First-principles data

compound  symmetry  system  theory  remark  CBM effective mass [m₀]  expt.
MgZn2Te3  P3m1  on the lattice of MgCd2Te3  r²SCAN  -  0.11  -
sodium indate  R-3m  -2.25% uniaxial strain along [0001], other dimensions held  PBE+D3(BJ)  -  0.28  -
WS2  P63/mmc  -  r²SCAN  -  0.50  -
cubic boron arsenide  -  +3% uniaxial strain along [111]  LDA  -  0.31  -
InAlN2  R3m  -  GGA-PBEsol  -  0.13  -
In2AlN3  P-3m1  -  revPBE  -  0.19  -
half-Heusler HfPtGe  -  +0.8% uniaxial strain along [001]  r²SCAN  doubtful  1.01  -
cesium auride  Pm-3m  +2.4% biaxial strain in the (110) plane, other dimensions held  TASK  doubtful  0.29  -
NaNbS2  P63/mmc  -1% uniaxial strain along [0001]  GGA-PBEsol  -  0.55  -
antifluorite lithium selenide  Fm-3m  +0.5% biaxial strain in the (001) plane  LDA  doubtful  0.37  -
LuScN2  P4/mmm  -  r²SCAN  -  0.21  -
wurtzite aluminum nitride  P63mc  -2.25% biaxial strain in the (0001) plane  AM05  -  0.31  -
zinc-blende boron phosphide  -  at 5 GPa  r²SCAN  -  0.30  BP (zincblende, F-43m) at ambient pressure: electron mass = 0.67 m_e (300 K)
Zr4S5Se3  -  isolated sheet  GFN1-xTB (tight binding)  doubtful  1.26  -
Zn2STe  P-4m2  -  r2SCAN+rVV10  -  0.17  -
3C-silicon carbide  F-43m  +3% biaxial strain in the (110) plane, other dimensions held  GFN1-xTB (tight binding)  -  0.44  unstrained SiC (zincblende, F-43m): electron mass = 0.31 m_e